formula  symmetry  case  functional  conduction band minimum below the vacuum level [eV]
pyrite-type GeN₂  Pa3̄  (100) face, N-terminated, with Ge beneath, from the bulk band edges  HSE06  2.25
CaF₈LiU  I4̄  (110) face, F-terminated, with Ca beneath, from the bulk band edges  HSE06  5.45